Task: estimate the r²SCAN+rVV10 result for In3Se4 (space group R-3m, rhombohedral).
Answer: average self-force constant of In 93 N/m and average self-force constant of Se 90 N/m

Q: What does PBEsol give for La5NaS8 (space group I-4)?
A: The lowest zone-centre optic mode frequency (negative when imaginary) is 86.64 1/cm, the mean electronic dielectric constant ε∞ is 8.047, the direction-averaged n(0) is 2.837 and the birefringence (ne − no) is 0.013.

Task: estimate the r²SCAN result for 2H-silver indium oxide (space group P63/mmc, hexagonal).
Answer: E_above_hull 0.0 meV/atom, atomization energy per atom 3.98 eV/atom and ρ 7.17 g/cc

Experiment gives As2Se3 (P21/c) a band gap of 1.8 eV. Experiment gives As2Se3 (phase not stated) a smallest direct gap of 2.0 eV (single crystal, 300 K, optical absorption).
Task: estimate the HSE06 result for monoclinic arsenic selenide.
Answer: calculated smallest direct band-gap energy Eg,dir 2.42 eV and bandgap calculated with spin–orbit coupling (SOC) 2.18 eV

Q: What does r²SCAN with HSE06 band edges give for a missing Mg atom in Cu2MgO4 (space group I41/a, tetragonal) (in equilibrium with the phases into which the crystal would decompose) (remark: further charges may be stable)?
A: The defect formation energy at the valence band maximum (q = +2) is 2.50 eV, the defect formation energy at the valence band maximum (q = 0) is 4.24 eV and the defect formation energy at the valence band maximum (q = -2) is 6.63 eV.

Task: estimate the r²SCAN result for W2CuSn (space group P3).
Answer: E_f 0.07 eV/atom

Q: What does HSE06 + spin-orbit coupling give for holes in Ca2Bi2O2Se3 (space group C2/m, monoclinic)?
A: The 900 K Seebeck coefficient when doped to 1e+18 carriers per cubic centimeter is 534 uV/K, the 900 K Seebeck coefficient when doped to 1e+19 carriers per cubic centimeter is 374 uV/K, the 900 K Seebeck coefficient when doped to 1e+20 carriers per cubic centimeter is 202 uV/K and the 900 K Seebeck coefficient when doped to 1e+21 carriers per cubic centimeter is 75 uV/K.

Task: estimate the r²SCAN result for RhCu8 (space group I4/mmm, tetragonal).
Answer: temperature coefficient of resistivity at 300 K 0.36 % per K, volume resistivity at 77 K 0.68 μΩ-cm, lowest 8 nm nanowire resistivity among the three axes at 300 K 11 μΩ-cm, current-weighted carrier mean free path ℓ (300 K) 21 nm, Drude lifetime τD at T = 300 K 31 fs and Wiedemann–Franz estimate of κe at T = 300 K 160 W/(m K)

Task: estimate the r²SCAN result for AgAlS2 (space group Pna21) (at 6 GPa) (remark: doubtful: two programs disagree under PBEsol).
Answer: longest S–neighbour distance in the first coordination sphere 2.532 Å

Q: What does r²SCAN+rVV10 give for 1T-germanium diiodide?
A: The electric field gradient (EFG) Vzz at germanium nuclei is 0.43 ×10²¹ V/m², the asymmetry parameter η of the Ge EFG tensor is 0.00, the magnitude of e²qQ/h at the Ge site is 2.03 MHz, the frequency of the uppermost Ge NQR line is 0.339 MHz, the electric field gradient (EFG) Vzz at iodine nuclei is 1.05 ×10²¹ V/m² and the asymmetry parameter η of the I EFG tensor is 0.00.

Task: estimate the HSE06 result for Ca2YTaN4 (space group P2/m, monoclinic).
Answer: calculated smallest direct band-gap energy Eg,dir 0.82 eV, bandgap calculated with spin–orbit coupling (SOC) 0.82 eV and calculated Eg^dir (with SOC) 0.82 eV

Task: estimate the r²SCAN+rVV10 result for non-crystalline La0.52Nb0.48O1.98 (remark: a learned potential made the glass).
Answer: mass density 5.525 g/cc, elastic modulus 77.769 GPa, average cation coordination 6.574, average distance between bonded atoms 2.287 Å and formation energy -3.372 eV/atom

Q: What does r²SCAN with HSE06 band edges give for NbB on InGaP2 (110) (remark: this method failed its lab check)?
A: The Schottky barrier Φn is 0.84 eV and the Schottky barrier Φp is 0.89 eV.

Task: estimate the optB86b-vdW result for Zr4AsSe2S3 (space group C2/m, monoclinic).
Answer: density of states N(E) averaged over approximately EF ± 0.4 eV 0.430 states/eV per atom

Task: estimate the r²SCAN with HSE06 band edges result for a missing Cd atom in Cd2SnGeP4 (space group I-4, tetragonal) (site 2c at 0 0.5 0.25) (remark: further charges may be stable).
Answer: zero-phonon line for electron capture in charge state +1 0.86 eV, Franck–Condon shift for electron capture at charge +1 0.23 eV, average phonon energy for electron capture in charge state +1 24 meV, lower limit on the Huang–Rhys factor for electron capture by a center of charge +1 9.5, classical NMP barrier (e⁻ capture, initial charge state +1) 0.44 eV and peak emission energy Eem for electron capture at charge +1 (if radiative) 0.63 eV

Q: What does r²SCAN+U give for perovskite PrMnO3?
A: The local magnetic moment on Mn excluding 4f moments is 3.37 Bohr magnetons.